Calculated properties

Within r2SCAN with HSE06 band edges, H at an interstitial site in cubic strontium nitrate (Sr(NO<sub>3</sub>)<sub>2</sub>) [Pa-3] (chemical potentials set by the host's decomposition products) (remark: further charges may be stable) is found to have a formation energy at the VBM for charge state +1 of -0.37 eV, a formation energy at the VBM for charge state 0 of 3.00 eV and a formation energy at the VBM for charge state -1 of 6.23 eV. A Ca-site vacancy in monoclinic NbLaCa<sub>2</sub>O<sub>6</sub> [Pc] (Wyckoff 2a (0.23, 0.25, 0.75), at the chemical potential limit that most favors the defect) was studied in r2SCAN with HSE06 band edges (remark: further charges may be stable), where its formation energy at the VBM for charge state +1 equals 2.30 eV, its formation energy at the VBM for charge state 0 equals 3.73 eV and its formation energy at the VBM for charge state -2 equals 5.88 eV. Within r2SCAN+rVV10 with HSE06 band edges, interstitial S in wurtzite CdS [P63mc] (in the growth that favours it most) is found to have a formation energy at the VBM for charge state +3 of 1.14 eV, a formation energy at the VBM for charge state +2 of 0.61 eV, a formation energy at the VBM for charge state +1 of 0.81 eV, a formation energy at the VBM for charge state 0 of 1.47 eV and a formation energy at the VBM for charge state -2 of 6.03 eV. Ca substituting for La in hexagonal AlMgLa<sub>3</sub>S<sub>7</sub> [P6<sub>3</sub>] (in the growth limit that most favours this defect) was studied in r2SCAN with HSE06 band edges, where its formation energy at the VBM for charge state +1 equals 1.06 eV, its formation energy at the VBM for charge state 0 equals 1.31 eV and its formation energy at the VBM for charge state -1 equals 1.74 eV. Within r2SCAN+rVV10 with HSE06 band edges, N substituting for Te in orthorhombic potassium tritelluride (K<sub>2</sub>Te<sub>3</sub>) [Pnma] (4c site at fractional coordinates (0.02, 0.25, 0.7), growth optimized for forming this defect) is found to have a formation energy at the VBM for charge state -1 of 4.71 eV. N substituting for S in wurtzite zinc sulfide [P6<sub>3</sub>mc] (in the growth limit that most favours this defect) was studied in r2SCAN with HSE06 band edges (remark: further charges may be stable), where its formation energy at the VBM for charge state +1 equals 2.89 eV and its formation energy at the VBM for charge state -1 equals 3.20 eV. Sr substituting for Ag in tetragonal Ga<sub>2</sub>CuAgSe<sub>4</sub> [I-4] (in the growth limit that most favours this defect) was studied in r2SCAN with HSE06 band edges, where its formation energy at the VBM for charge state +1 equals 1.04 eV and its formation energy at the VBM for charge state 0 equals 2.33 eV. Within r2SCAN with HSE06 band edges, a Sn-on-Ca antisite in orthorhombic calcium orthostannate (Ca<sub>2</sub>SnO<sub>4</sub>) [Pbam] (in the growth limit that most favours this defect) (remark: further charges may be stable) is found to have a formation energy at the VBM for charge state +2 of -4.87 eV, a formation energy at the VBM for charge state +1 of -1.47 eV and a formation energy at the VBM for charge state 0 of 1.60 eV. Si substituting for Ga in orthorhombic GaMgF<sub>5</sub> [C222<sub>1</sub>] (in the growth limit that most favours this defect) was studied in r2SCAN with HSE06 band edges (remark: further charges may be stable), where its formation energy at the VBM for charge state +1 equals -4.68 eV and its formation energy at the VBM for charge state 0 equals 1.85 eV. Li substituting for Sr in tetragonal TaInSr<sub>2</sub>O<sub>6</sub> [I4/m] (in the growth limit that most favours this defect) was studied in r2SCAN with HSE06 band edges (remark: The perfect crystal gains by a distortion that a defect or a carrier set off in another calculation, so it is probably unstable at 0 K, and these numbers are for the undistorted form), where its formation energy at the VBM for charge state 0 equals 2.28 eV and its formation energy at the VBM for charge state -1 equals 3.31 eV. Within r2SCAN with HSE06 band edges, S substituting for F in rutile magnesium fluoride [P4<sub>2</sub>/mnm] (in the growth limit that most favours this defect) (remark: further charges may be stable) is found to have a formation energy at the VBM for charge state +3 of -4.89 eV, a formation energy at the VBM for charge state +2 of -2.04 eV, a formation energy at the VBM for charge state 0 of 3.15 eV and a formation energy at the VBM for charge state -1 of 8.83 eV. A Se-site vacancy in tetragonal silver indium selenide (in the growth limit that most favours this defect) was studied in r2SCAN+rVV10 with HSE06 band edges, where its formation energy at the VBM for charge state +2 equals 1.22 eV, its formation energy at the VBM for charge state 0 equals 1.55 eV, its formation energy at the VBM for charge state -1 equals 2.60 eV and its formation energy at the VBM for charge state -2 equals 4.05 eV.